Q: What does r²SCAN give for MnAu8In2 in C2/m?
A: The states at Fermi level with spin-orbit coupling is 0.30 per eV per atom.

Q: What does r²SCAN give for Ca6Al2Bi in Immm?
A: The states at Fermi level with spin-orbit coupling is 0.64 per eV per atom.

Task: estimate the r²SCAN+rVV10 result for Na2PuZr2Se6 in C2/m.
Answer: states at Fermi level with spin-orbit coupling 0.37 per eV per atom

Q: What does r²SCAN give for LaPt3Ge in P4mm?
A: The states at Fermi level with spin-orbit coupling is 0.58 per eV per atom.

Q: What does r²SCAN give for V3W3Cr2 in Immm?
A: The states at Fermi level with spin-orbit coupling is 0.56 per eV per atom and the cohesive energy with spin-orbit coupling is 5.45 eV/atom.

Q: What does r²SCAN give for IrPd3Zn4 in P4/mmm?
A: The states at Fermi level with spin-orbit coupling is 0.24 per eV per atom.

Q: What does r²SCAN+rVV10 give for La3Pd3Te4 in I-43d?
A: The states at Fermi level with spin-orbit coupling is 0.74 per eV per atom.

Task: estimate the r²SCAN result for Gd4MgIr in F-43m.
Answer: states at Fermi level with spin-orbit coupling 0.65 per eV per atom